| Compound | Symmetry | Theory | Result |
|---|---|---|---|
| Ti17S18 | C2 | r²SCAN | unit cell volume 1074 Å³; number of formula units Z 2; volume per atom 15.35 Å³ |
| Sr-Cd-In compound Sr3CdIn2 | No. 123 | PET-OMat-S (machine-learned potential) | volume of the conventional unit cell 203.5 Å³; number of atoms in the cell 6; volume per atom 33.92 Å³ |
| magnesium tin oxide (MgSnO3) | No. 221 | PBEsol | cell volume V (Z = 1) 63.70 Å³ |
| Zr3AlC | Cmcm | r²SCAN | cell volume V 364.0 Å³; number of formula units Z 4 |
| Ca2CdZnTe2Se2 | Pmm2 | r²SCAN | volume of the conventional unit cell 269.9 Å³; number of formula units Z 1 |
| α-alane (AlH3) | - | PET-OMAD-S (machine-learned potential) | unit cell volume (hexagonal axes, Z = 6) 193.1 Å³ |
| Ta2MoCo | P4/mmm | EAM (force field) | conventional cell volume (Z = 1) 62.57 Å³; volume per atom 15.64 Å³ |
| sodium nickel copper arsenide (NaNiCu3As2) | No. 160 | r²SCAN | cell volume V (hexagonal axes, 21 atoms) 332.2 Å³ |